Calculated properties

[r2SCAN] Y2Pt9Ge (yttrium platinum germanide) (space group No. 123): unscreened plasma energy of free electrons = 3.28 eV, least unscreened plasma energy over polarisations = 2.79 eV, lowest plasmon = 13.00 eV, sunlight absorbed by an opaque piece = 43 %, daylight through a 10 nm film = 15 %, width of hyperbolic range = 0.00 eV